MnTiV₄O₁₂ (C2, no. 5)
functional: r²SCAN+U shifted to the HSE06 gap
theoretical onset above band gap: 0.17 eV
onset of direct absorption at 10 per μm: 3.03 eV
direct absorption at 589 nm: 0.00 per μm
efficiency of an ideal solar cell 0.5 μm thick by direct absorption: 14.8 %

Rb₂HgBr₃Cl (Immm, no. 71)
functional: r²SCAN+rVV10 shifted to the HSE06 gap
theoretical onset above band gap: 1.05 eV
onset of direct absorption at 10 per μm: 3.46 eV
direct absorption at 589 nm: 0.00 per μm
efficiency of an ideal solar cell 0.5 μm thick by direct absorption: 2.2 %

Cs₂ReI₄Cl₂ (C2/m, no. 12)
functional: r²SCAN+rVV10 shifted to the HSE06 gap
theoretical onset above band gap: 0.22 eV
onset of direct absorption at 10 per μm: 2.54 eV
direct absorption at 589 nm: 0.00 per μm
efficiency of an ideal solar cell 0.5 μm thick by direct absorption: 12.2 %

Tl₃TmY₂Te₆ (C2/m, no. 12)
functional: r²SCAN+rVV10 shifted to the HSE06 gap
remark: 4f levels left out
theoretical onset above band gap: 1.42 eV
onset of direct absorption at 10 per μm: 2.85 eV
direct absorption at 589 nm: 0.080 per μm
efficiency of an ideal solar cell 0.5 μm thick by direct absorption: 5.2 %

GaSe2 (P-1)
functional: r²SCAN+rVV10 shifted to the HSE06 gap
theoretical onset above band gap: 0.26 eV
onset of direct absorption at 10 per μm: 3.33 eV
direct absorption at 589 nm: 2.1 per μm
efficiency of an ideal solar cell 0.5 μm thick by direct absorption: 24.6 %

Cs₃SrSn₂Br₉ (P3̄m1, no. 164)
functional: r²SCAN+rVV10 shifted to the HSE06 gap
theoretical onset above band gap: 0.11 eV
onset of direct absorption at 10 per μm: 3.03 eV
direct absorption at 589 nm: 0.00 per μm
efficiency of an ideal solar cell 0.5 μm thick by direct absorption: 8.9 %

Fe₆OF₁₁ (P1, no. 1)
functional: r²SCAN+U shifted to the HSE06 gap
theoretical onset above band gap: 0.21 eV
onset of direct absorption at 10 per μm: 3.82 eV
direct absorption at 589 nm: 0.0068 per μm
efficiency of an ideal solar cell 0.5 μm thick by direct absorption: 7.1 %

Ag₂PdO₂ (C2/m, no. 12)
functional: r²SCAN shifted to the HSE06 gap
theoretical onset above band gap: 0.37 eV
onset of direct absorption at 10 per μm: 2.20 eV
direct absorption at 589 nm: 6.9 per μm
efficiency of an ideal solar cell 0.5 μm thick by direct absorption: 18.6 %

TbZnPO (R3̄m, no. 166)
functional: r²SCAN shifted to the HSE06 gap
remark: 4f levels left out
theoretical onset above band gap: 0.70 eV
onset of direct absorption at 10 per μm: 3.39 eV
direct absorption at 589 nm: 0.012 per μm
efficiency of an ideal solar cell 0.5 μm thick by direct absorption: 8.5 %

AgFe(SeO₄)₂ (C2/m, no. 12)
functional: r²SCAN+U shifted to the HSE06 gap
theoretical onset above band gap: 0.10 eV
onset of direct absorption at 10 per μm: 3.31 eV
direct absorption at 589 nm: 0.00 per μm
efficiency of an ideal solar cell 0.5 μm thick by direct absorption: 11.1 %

NaCaFe₂Si₄O₁₂ (P1, no. 1)
functional: r²SCAN+U shifted to the HSE06 gap
theoretical onset above band gap: 0.00 eV
direct absorption at 589 nm: 0.00 per μm
efficiency of an ideal solar cell 0.5 μm thick by direct absorption: 10.7 %

AuSbTe (C2/c, no. 15)
functional: r²SCAN+rVV10 shifted to the HSE06 gap
theoretical onset above band gap: 0.28 eV
onset of direct absorption at 10 per μm: 0.82 eV
direct absorption at 589 nm: 83 per μm
efficiency of an ideal solar cell 0.5 μm thick by direct absorption: 9.9 %

Tl₃Cd₂I₇ (Pbam, no. 55)
functional: r²SCAN+rVV10 shifted to the HSE06 gap
theoretical onset above band gap: 0.74 eV
onset of direct absorption at 10 per μm: 3.78 eV
direct absorption at 589 nm: 0.00 per μm
efficiency of an ideal solar cell 0.5 μm thick by direct absorption: 2.8 %